First-principles data

[r2SCAN+rVV10] I41md NbP(001) on P21/m Zn3Mo2O9(001): shortest interatomic distance across the interface = 1.97 angstrom
[HSE06 hybrid DFT] Sc2Ag3 (space group I4/mmm, tetragonal), (110) facet, slab thickness = 4.9 Å: N(E) within ~0.2 eV of E_F = 0.624 states/eV per atom
[r2SCAN+rVV10] AlGaAs2(112) [zincblende (110)]/InGaAs2(100) [zincblende (110)] interface, fit 4: work of separation = 1.65 J/m², shortest interatomic distance across the interface = 2.45 angstrom, dipole-induced energy shift at the interface = -0.04 eV
[r2SCAN meta-GGA] K2MgV2O7 (space group P42/mnm, tetragonal): electron DOS effective mass = 20 m0, CB effective density of states at room temperature = 2.3e+21 per cm³, E_CB2 − E_CB1 = 0.00 eV, hole effective mass m_p* = 6.0 m0, effective hole mass for density of states calculations = 5.8 m0, valence-band effective DOS at room temperature = 3.5e+20 per cm³
[r2SCAN shifted to the HSE06 gap] Tl2CdF4 (space group I4/mmm, tetragonal): energy at which direct absorption first reaches 1 per micrometre = 4.86 eV, theoretical onset energy in excess of the band gap E_g = 0.08 eV, energy at which direct absorption first reaches 10 per micrometre = 5.17 eV, optical absorption coefficient for vertical transitions at a wavelength of 589 nm = 0.00 per μm, theoretical maximum power conversion efficiency of a 0.5 μm thick solar cell from direct absorption = 0.0 %
[r2SCAN meta-GGA] Ba2BiCmO6 (space group P21/c, monoclinic), for T = 300 K: phonon frequency at 50% of cumulative κ_lat (grain size 100 nm) = 72 cm^-1, phonon frequency at 90% of cumulative κ_lat (grain size 100 nm) = 280 cm^-1
[r2SCAN meta-GGA] Sc2HfS5 (space group Cmcm, orthorhombic): Hf quadrupolar coupling magnitude = 1048 MHz, highest NQR transition frequency for Hf = 214 MHz
[r2SCAN+rVV10] C14H18O8 (space group P21, monoclinic): mean C Bader volume = 7.9 Å3, mean H Bader volume = 6.2 Å3, mean O Bader volume = 15.9 Å3